First-principles data

At the DFT (r2SCAN) level, HfGeO$_{4}$ [I4$_{1}$/amd, tetragonal] shows a unit cell volume of 278.4 Å³ and a number of formula units Z of 4. According to DFT-PBE, cubic perovskite CsPbF$_{3}$ has a unit-cell volume of 118.1 Å³ and a number of atoms in the cell of 5. According to DFT (r2SCAN), La$_{2}$Rh$_{3}$IrSi$_{4}$ [P$\bar{4}$m2, tetragonal] has a conventional cell volume (Z = 1) of 175.5 Å³. According to DFT-PBEsol, YAu2Si2 [I4/mmm] has a cell volume V of 180.0 Å³, a number of formula units Z of 2 and a volume per atom of 18.00 Å³.